Crystal & Space group & Functional & Result \\
\hline
monoclinic Sc4CCl5 & C2/m, no. 12 & DFT (r2SCAN) & ρλ product along the least favorable axis 207 ×10⁻¹⁶ Ω m² \\
orthorhombic Ga3Cu2Ca3 & Cmcm, no. 63 & DFT (r2SCAN) & ρλ product along the least favorable axis 31.0 ×10⁻¹⁶ Ω m² \\
tetragonal SnGa3Pd4Ba2 & P-4m2, no. 115 & DFT (r2SCAN) & ρλ product along the least favorable axis 41.4 ×10⁻¹⁶ Ω m² \\
tetragonal Sn4BiTe5 & I4/m, no. 87 & r2SCAN+rVV10 & ρλ product along the least favorable axis 26.6 ×10⁻¹⁶ Ω m² \\
hexagonal TaPbSe2 & P-6m2, no. 187 & DFT (r2SCAN) & ρλ product along the least favorable axis 53.6 ×10⁻¹⁶ Ω m² \\
orthorhombic Ni2Hf2Mg3 & Cmmm, no. 65 & DFT (r2SCAN) & ρλ product along the least favorable axis 32.0 ×10⁻¹⁶ Ω m² \\
orthorhombic CuCo3Ti4 & Pmmm, no. 47 & DFT (r2SCAN) & ρλ product along the least favorable axis 15.3 ×10⁻¹⁶ Ω m²; spin polarization of the current 66 % \\
YbMgSn & P-62m & DFT (r2SCAN) & ρλ product along the least favorable axis 234 ×10⁻¹⁶ Ω m² \\
tetragonal ZrCaSb & P4/nmm, no. 129 & r2SCAN+rVV10 & ρλ product along the least favorable axis 792 ×10⁻¹⁶ Ω m² \\
VRuAu & P4/nmm & DFT (r2SCAN) & ρλ product along the least favorable axis 24.5 ×10⁻¹⁶ Ω m² \\
hexagonal GaFe3Nb2 & P63/mmc, no. 194 & DFT (r2SCAN) & ρλ product along the least favorable axis 19.8 ×10⁻¹⁶ Ω m² \\
Ta3V8Al & P3m1 & DFT (r2SCAN) & ρλ product along the least favorable axis 36.3 ×10⁻¹⁶ Ω m² \\